Simulation summary

crystal, space group, theory, result
KHI2, I4/mcm, PBEsol, cell volume V (16 atoms) 534.2 Å³; volume per atom 33.39 Å³
V2MoO6, P-31m, HSE06, unit cell volume 90.90 Å³; number of formula units Z 1
TaPt, P4/nmm, PET-OMat-S (machine-learned potential), unit-cell volume (4 atoms) 67.83 Å³
MAX-phase Cr2AlC, -, r2SCAN, unit-cell volume 87.50 Å³; number of atoms in the cell 8; volume per atom 10.94 Å³